| Crystal | Space group | System | Method | Remark | Calculated E$_{gap}$ [eV] |
|---|---|---|---|---|---|
| TaAl$_{4}$ | I4/m | - | HSE | - | 0.00 |
| Li$_{2}$Be$_{2}$PSb | P4mm | at the lattice parameters of Li$_{2}$Be$_{2}$PAs | HSE | - | 0.98 |
| Ta$_{2}$V$_{3}$Cr | R$\bar{3}$m | - | HSE12s | - | 0.00 |
| Yb$_{3}$Ga$_{8}$ | Immm | - | r²SCAN | - | 0.00 |
| MnRh$_{4}$Ga$_{5}$ | P4/mmm | - | r²SCAN | - | 0.00 |
| NbNi$_{2}$ (001) | I4/mmm | 15.6 Å thick film | GGA-PBEsol | - | 0.00 |
| Fr$_{3}$RbCu$_{4}$ | Pmmm | - | r²SCAN | - | 0.00 |
| potassium hexabromoselenate | Fm$\bar{3}$m | - | HSE | - | 2.27 |
| Y$_{3}$AgO$_{6}$ | P$\bar{1}$ | - | HSE | - | 2.46 |
| InAl$_{3}$N$_{2}$As$_{2}$ | P3m1 | strained +3.6% in shear between [1$\bar{1}$00] and [11$\bar{2}$0] | PBEsol+D3(BJ) | - | 0.00 |
| WCo7 | Fm-3m | +2% biaxial strain in the (001) plane, other dimensions held | HSE | - | 0.00 |
| AuCu$_{2}$SbS$_{4}$ | I$\bar{4}$2m | +2% uniaxial strain parallel to [001] | MGGAC | - | 0.00 |
| TiSeTe | C2/m | at the lattice parameters of HfSeTe | r²SCAN+rVV10+SOC | - | 0.00 |
| BaGaAsO | Cmcm | - | HSE | - | 0.88 |
| ZrTiSe$_{3}$S$_{3}$ | Pm | - | DD-r²SCANH | - | 1.30 |
| ordered Si$_{0.5}$Sn$_{0.375}$Ge$_{0.125}$ | P1 | - | HSE | - | 0.79 |
| TbBS3 | Pna21 | - | r²SCAN | 4f levels left out | 2.68 |
| AgPd2Se3 | P-3m1 | - | HSE | - | 0.18 |
| SrPbS$_{2}$ | P4/nmm | - | r²SCAN | - | 1.61 |
| BaGaAlSe4 | P4/nbm | +0.75% biaxial strain in the (001) plane | r²SCANh | - | 2.97 |
| Zn2BeSe2Br2 | P-421m | - | HSE | - | 3.81 |
| Ca$_{2}$PtAu (110) | P4/mmm | 12.4 Å thick film | HSE | - | 0.00 |
| NASICON-type AgHf$_{2}$(PO$_{4}$)$_{3}$ | - | - | r²SCAN | - | 4.37 |
| CsLiNpTe3 | Cmcm | - | r²SCAN+rVV10 | - | 0.97 |